Computed values

At the OFR2 level, Mg2SiSe4 (space group Fd-3m) shows a volume of the unit cell of 1217 Å³, a number of atoms in the cell of 56 and a volume per atom of 21.73 Å³. At the CHGNet 0.3.0 (machine-learned potential) level, SnO2 (space group P42/nmc) shows a volume of the unit cell (Z = 2) of 71.15 Å³ and a volume per atom of 11.86 Å³. According to DFT-PBEsol, hexagonal magnesium diboride has a volume of the unit cell (3 atoms) of 28.40 Å³. According to DFT (r2SCAN), NbO(AsO4) (space group P2_1/c) has a volume of the unit cell of 384.2 Å³ and a number of formula units Z of 4. According to MACE-MPA-0 (machine-learned potential), Hf2FeCo6 (space group C2/m) has a volume of the unit cell (18 atoms) of 234.7 Å³ and a volume per atom of 13.04 Å³. At the DFT-PBEsol level, NbTaMo2Si4 (space group Pmmm) shows a volume of the unit cell of 118.1 Å³, a number of formula units Z of 1 and a volume per atom of 14.76 Å³. At the DFT (r2SCAN) level, chalcopyrite cadmium tin diphosphide shows a volume of the unit cell (Z = 4) of 408.2 Å³. At the DFT (r2SCAN) level, zinc-blende ZnS (space group F-43m) shows a volume of the unit cell of 156.5 Å³ and a number of atoms in the cell of 8. At the DFT (r2SCAN) level, Mg4HfN4 (space group Pbam) shows a volume of the unit cell (18 atoms) of 224.5 Å³. According to r2SCAN+rVV10, BaWC2 (space group P1) has a volume of the unit cell of 626.6 Å³ and a number of atoms in the cell of 32. At the DFT (r2SCAN) level, YLu3Ag2O4 (space group Amm2) shows a volume of the unit cell (Z = 2) of 344.1 Å³. According to MACE-MPA-0 (machine-learned potential), ordered Ta0.6Nb0.4W (space group P2/m) has a volume of the unit cell of 169.9 Å³ and a number of atoms in the cell of 10. At the rev-vdW-DF2 level, TiSnSSe3 (space group Cm) shows a volume of the unit cell (Z = 2) of 282.0 Å³. At the r2SCAN+rVV10 level, ferric bromide (FeBr3) (space group R-3) shows a volume of the unit cell (hexagonal axes, Z = 6) of 649.9 Å³. At the DFT (LDA) level, silver tetrabromomercurate(II) (Ag2HgBr4) (space group I-4) shows a volume of the unit cell of 392.0 Å³ and a number of atoms in the cell of 14. According to hybrid DFT (HSE06), Mg2LaBiO6 (space group R3) has a volume of the unit cell (hexagonal axes) of 377.3 Å³ and a number of atoms in the cell of 30.